First-principles data

crystal, space group, case, method, remark, result
monolayer h-BN on NiTe2, -, -, r2SCAN+rVV10, -, W_ad (unrelaxed) 0.263 J/m2; interlayer spacing at the contact 3.596 Å; contact work function 4.652 eV; vacuum level shift on adding the 2D layer -0.277 eV
TaS, P63/mmc, -, HSE06, -, average volume per atom 15.1 Å3/atom
C12H8BrCuN2, P-1, -, r2SCAN+rVV10 shifted to the HSE06 gap, -, zero-frequency electronic refractive index 1.96; ε_∞ 3.84; RI at 589 nm 2.13; double refraction at long wavelengths 0.563; double refraction for 589 nm light 0.692; absorption threshold for vertical transitions at α = 1 μm⁻¹ 2.22 eV
V4Cr2Ga, R-3m, -, r²SCAN, "The state that began with all its spins parallel has lost its moments, and lies 31 meV per spin above this order in r2SCAN, which is far less than parallel spins do in the model. So its spins don't follow the model, and none of these values can be relied on", Weiss constant θ -2900 K
SrCa4Ag2, P21/m, -, r²SCAN, -, average volume per atom 34.5 Å3/atom
SnP, I4mm, -, r²SCAN, -, nearest-neighbour Sn–P distance 2.61 Å
Mg2SeTe, R-3m, biaxially strained by -0.8% in the (0001) plane, PET-OMAD-S (machine-learned potential), -, average volume per atom 22.7 Å3/atom
Rb2Cd2O3, P21/c, -, r²SCAN, -, valence-band hole effective mass at an angle of 8° to the reciprocal axis a* 0.69 m₀; hole effective mass along the b axis 2.2 m₀; valence-band hole effective mass at an angle of 8° to c 6.2 m₀
BaGa2Se4, Cccm, Se self-interstitial, r2SCAN+rVV10 with HSE06 band edges, -, unpaired-electron count n_unp at a net charge of +2 0.00; unpaired-electron count n_unp at a net charge of 0 0.00; unpaired-electron count n_unp at a net charge of -1 1
LaAg5F8, I-4m2, -, r²SCAN, signs depend on the cell's orientation, NLO coefficient d31 -1.33 pm/V
ScRhPtSn, I-4m2, "Co substituting for Rh, 1 in 8", HISS, -, density of states within about 0.4 eV of the Fermi energy 0.222 states/eV per atom; spin polarization near E_F 2.72 %; cell spin magnetic moment 1.962 Bohr magnetons; highest spin moment of any atom 1.891 Bohr magnetons
K2ZnTe2, Ibam, -, r2SCAN+rVV10, -, "lattice thermal conductivity along the a axis at 300 K from the Boltzmann transport equation with r2SCAN 0.96 W/(m·K); component of the lattice thermal conductivity tensor along b at 300 K (DFT-r2SCAN, BTE) 0.76 W/(m·K); c-axis lattice thermal conductivity at 300 K from the Boltzmann transport equation with r2SCAN 1.63 W/(m·K); phonon mean-free-path at a normalised accumulated thermal conductivity of 0.5 at 300 K (Peierls–Boltzmann equation, r²SCAN) 18.8 nm; directionally averaged lattice thermal conductivity κ_l at 300 K for a monoisotopic composition (Peierls–Boltzmann equation, r2SCAN) 1.12 W/(m·K); four-phonon contribution to the total scattering rate of heat-carrying phonons at 300 K (BTE, r2SCAN) 9.2 %"